* Pu3Br3Cl4 (I-43d): r²SCAN+rVV10 E_form -2.25 eV atom⁻¹
* CaIr3Si2 (Imma): r²SCAN rigidity modulus 101 GPa, E-modulus 259 GPa
* NbSTe (Cm): DFT-LDA (remark: doubtful: it includes the strain energy of another functional's geometry) E_form -0.86 eV atom⁻¹
* CsBC3BrF9 (P213): r²SCAN average on-site force constant of Cs 24 N/m, average on-site force constant of B 503 N/m, average on-site force constant of C 697 N/m, average on-site force constant of Br 100 N/m, average on-site force constant of F 248 N/m
* BaLaAuSeS2 (Cmcm), barium-site vacancy: r²SCAN+rVV10 with HSE06 band edges N_unpaired (q = -1) 1, N_unpaired (q = -2) 0.00
* MgZn3O4 (P-4m2), +3% biaxial strain in the (001) plane: GGA-PBEsol volume per atom 11.9 A^3/atom
* HfCoRuSn (F-43m): r²SCAN with spin–orbit coupling orbital magnetic moment of cobalt with spins along c 0.061 μB, orbital magnetic moment of ruthenium with spins along c 0.012 μB, Co orbital magnetic moment (spin quantization axis along a) 0.058 μB
* TmWO4Br (P-1): r²SCAN elastic tensor component C44 17.8 GPa, elastic tensor component C55 26.9 GPa, elastic tensor component C66 20.4 GPa, elastic tensor component C14 1.3 GPa, elastic tensor component C15 3.4 GPa, elastic tensor component C16 3.3 GPa
* Rh7Pt5 (C2/m): r²SCAN DOS at the Fermi level 1.53 per eV per atom
* Sr5Ca2Sn3N2 (Cmmm): r²SCAN B_0 43 GPa
* tetragonal WB(001)/cubic TaC(100) stack: r²SCAN+rVV10 work of interfacial separation 4.20 J m-2, shortest nearest-neighbour distance across the interface 2.18 Å, CPD 1.00 eV
* In2Ga2S3Se (Cm), ε_biax = +3% in the (100) plane: r²SCAN+D3(BJ) volume per atom 25.7 A^3/atom
* Lu2Nb2O7 (Fd-3m): r²SCAN closest Nb–O contact distance 2.05 Å, closest Lu–O contact distance 2.21 Å
* BiSbTe3 (P2/m), bismuth-site titanium, optimal growth conditions for forming the defect: r²SCAN+rVV10 with HSE06 band edges formation energy in the +1 charge state with the Fermi level at the valence band maximum 0.36 eV, formation energy in the 0 charge state with the Fermi level at the valence band maximum 0.66 eV, formation energy in the -1 charge state with the Fermi level at the valence band maximum 1.31 eV
* Y4PTeSe2 (P2/m): r²SCAN+rVV10 elastic tensor component C44 65.2 GPa, elastic tensor component C55 61.0 GPa, elastic tensor component C66 50.0 GPa, elastic tensor component C15 -21.8 GPa, elastic tensor component C25 23.8 GPa, elastic tensor component C35 1.9 GPa
* CuBSSe (Cc), +1.6% biaxial strain in the (100) plane: HSE calculated minimum direct energy gap 2.394 eV, median optical excitation energy 6.734 eV, energy relative to the unstrained structure 5.393 meV atom⁻¹, average of the two in-plane principal stresses (tension taken as positive) 3.424 GPa